formula & space group & case & method & thickness for an optical density of 3 at 193 nm [nm] & film's refractive index n at 193 nm & film's extinction coefficient k at 193 nm \\
\hline
CoMnSi4 & Cmce, orthorhombic & gap: HSE06 & r2SCAN with the gap of HSE06, with independent particles & 33 & 2.79 & 3.03 \\